{"formula": "Hg₂CdSeS₂(110) slab", "sg": "Cmc2₁", "case": "outermost layer HgCdSeS, subsurface HgCdSeS, from the bulk band edges", "xc": "r2SCAN+rVV10", "surface ionization energy [eV]": 5.75}
{"formula": "BaZnTiSe4", "sg": "P4/nbm", "case": "(100) surface, 4.1 Å film", "xc": "r2SCAN+D3(BJ)", "surface ionization energy [eV]": 5.77}